{"formula": "FeMn3Ti2", "sg": "P63/mmc, hexagonal", "xc": "r²SCAN", "volume of the conventional unit cell (Z = 2) [Å³]": 158.0}
{"formula": "In2AlTeSe2", "sg": "Cm", "xc": "PET-OMAD-S+D3(BJ) (machine-learned potential)", "volume of the conventional unit cell (24 atoms) [Å³]": 665.0}
{"formula": "C18H14O2S2", "sg": "P-1, triclinic", "xc": "rVV10", "volume of the conventional unit cell [Å³]": 367.9, "number of formula units Z": 1, "volume per atom [Å³]": 10.22}
{"formula": "As2CoMnSb2", "sg": "Pm, monoclinic", "xc": "PBE", "volume of the conventional unit cell [Å³]": 112.7, "number of formula units Z": 1, "volume per atom [Å³]": 18.78}
{"formula": "Cu4LaLuNi6", "sg": "P6/mmm, hexagonal", "xc": "r²SCAN", "volume of the conventional unit cell [Å³]": 166.5, "number of formula units Z": 1}
{"formula": "FeHfZn4", "sg": "F-43m, cubic", "xc": "HSE06", "volume of the conventional unit cell [Å³]": 340.8, "number of atoms in the cell": 24, "volume per atom [Å³]": 14.20}
{"formula": "CoRh2Ir", "sg": "I-4m2", "xc": "PBEsol", "volume of the conventional unit cell (Z = 2) [Å³]": 103.6}
{"formula": "BaMoS4", "sg": "I41/a, tetragonal", "xc": "PET-OMAD-S (machine-learned potential)", "volume of the conventional unit cell (Z = 4) [Å³]": 649.5}
{"formula": "KBO2", "sg": "R-3c", "xc": "r²SCAN", "volume of the conventional unit cell (hexagonal axes, Z = 18) [Å³]": 1024, "volume per atom [Å³]": 14.22}
{"formula": "Au2Sc", "sg": "I4/mmm, tetragonal", "xc": "MACE-MPA-0 (machine-learned potential)", "volume of the conventional unit cell (6 atoms) [Å³]": 112.9}
{"formula": "AlH4Na", "sg": "Cmcm, orthorhombic", "xc": "PBE", "volume of the conventional unit cell (24 atoms) [Å³]": 355.0}
{"formula": "Ti3Mo2Zn", "sg": "P4/mmm", "xc": "PET-OMat-S (machine-learned potential)", "volume of the conventional unit cell [Å³]": 95.63, "number of formula units Z": 1}
{"formula": "AgCrTeO6", "sg": "P312", "xc": "PBE", "volume of the conventional unit cell (Z = 1) [Å³]": 115.0}
{"formula": "CuMgRbSe2", "sg": "Cmme, orthorhombic", "xc": "MS-B86bl", "volume of the conventional unit cell [Å³]": 579.1, "number of atoms in the cell": 20}
{"formula": "SrCa7Zn24O32", "sg": "P1", "xc": "B3LYP", "volume of the conventional unit cell (64 atoms) [Å³]": 872.3, "volume per atom [Å³]": 13.63}
{"formula": "Al2Mo", "sg": "P4/mmm, tetragonal", "xc": "PET-OMAD-S (machine-learned potential)", "volume of the conventional unit cell (3 atoms) [Å³]": 56.08}